First-principles data

| Compound | Symmetry | Method | Remark | Result |
|---|---|---|---|---|
| Ga7Pt2Sc | #139 | r2SCAN | - | convex hull distance ΔE_hull 0.0 meV/atom; cohesive energy 4.13 eV/atom; D(EF) 0.24 per eV per atom; unrenormalised electronic heat capacity coefficient 5.6 mJ/(mol K²); crystallographic density Dx 8.88 g/cm³; formation energy with SOC -0.601 eV/atom |
| CsCl-type CuY | - | PET-OMAD-S (machine-learned potential) | - | coefficient of linear expansion at 300 K averaged over the three principal axes 14.16 ppm/°C; thermodynamic Grüneisen parameter γth at 300 K 1.528; Cp (300 K) 49.58 J/(mol K); standard entropy at 298.15 K 85.12 J/(mol K) |
| V2Ti2CN3 | #166 | PBEsol+DMFT | - | coefficient of the T-linear term in the electronic heat capacity 21.272 mJ/(mol K²) |
| a-(ZrO2)0.414(La2O3)0.149(SiO2)0.299(TiO2)0.138 | - | r2SCAN+rVV10 | a learned potential made the glass | phonon contribution to the entropy at 300 K 2.29 k_B per atom; ZPVE 74.7 meV/atom |
| Hf2Pd3Pt3 | Pmmm | r2SCAN | - | convex hull distance ΔE_hull 0.0 meV/atom; cohesive energy 6.29 eV/atom; D(EF) 0.09 per eV per atom; unrenormalised electronic heat capacity coefficient 1.76 mJ/(mol K²); crystallographic density Dx 16.45 g/cm³; formation energy with SOC -1.017 eV/atom |
| SnAg2La2 | #127 | r2SCAN | - | convex hull distance ΔE_hull 87 meV/atom; cohesive energy 3.86 eV/atom; D(EF) 0.60 per eV per atom; unrenormalised electronic heat capacity coefficient 7.10 mJ/(mol K²); crystallographic density Dx 7.55 g/cm³; formation energy with SOC -0.493 eV/atom |
| Ba3Al5 | P63/mmc | r2SCAN | - | convex hull distance ΔE_hull 4 meV/atom; cohesive energy 3.30 eV/atom; D(EF) 0.42 per eV per atom; unrenormalised electronic heat capacity coefficient 7.84 mJ/(mol K²); crystallographic density Dx 3.87 g/cm³ |
| Pd6Ba2BSb | #166 | r2SCAN | - | convex hull distance ΔE_hull 34 meV/atom; cohesive energy 4.36 eV/atom; D(EF) 0.44 per eV per atom; unrenormalised electronic heat capacity coefficient 10.4 mJ/(mol K²); crystallographic density Dx 8.42 g/cm³; formation energy with SOC -0.616 eV/atom |